DFT-r2SCAN predicts that Ba<sub>3</sub>Pd<sub>2</sub>Bi<sub>2</sub>S in Cmcm has a total spin moment per formula unit of 0.00 μB.
DFT-r2SCAN predicts that TiPdAs in Pnma has a total spin moment per formula unit of 0.94 μB.